Compound & Space group & Theory & Δn (in-plane) \\
\hline
LiBr$_3$·2H$_2$O & P1, triclinic & derived from perturbation theory for the dielectric response (r2SCAN) & 0.363 \\
SbAsO4 & P21/m & derived from perturbation theory for the dielectric response (r2SCAN) & 0.176 \\